First-principles data

NiHf2O5 [P21/c] by r²SCAN+U => conventional cell volume 702.1 Å³, number of formula units Z 8
rock-salt NbC [Fm-3m] by r²SCAN+SOC => conventional cell volume (8 atoms) 90.01 Å³
Ca6AgAuIn4 [I4/mmm, no. 139] by HSE06 => cell volume (Z = 2) 661.3 Å³
Ga6P3AsSb2 [P3m1, no. 156] by PET-MAD-S 1.6 (machine-learned potential) => volume of the conventional unit cell (12 atoms) 280.6 Å³, volume per atom 23.38 Å³